Q: What does r2SCAN+rVV10 give for NbOI2 (C2)?
A: The highest phonon frequency is 876 cm-1, the highest longitudinal phonon frequency at gamma is 742 cm-1, the mean phonon frequency is 197 cm-1, the Debye temperature of the mean phonon frequency is 378 K, the widest phonon gap is 120 cm-1 and the zero point energy is 36.6 meV/atom.